Computed values

We ran r2SCAN+U on monoclinic manganese(II) orthophosphate (10-4) in P2_1/c, No. 14 (O-terminated, with O beneath) and found that its displacement of surface oxygen atoms away from the middle of the slab is -0.19 angstrom.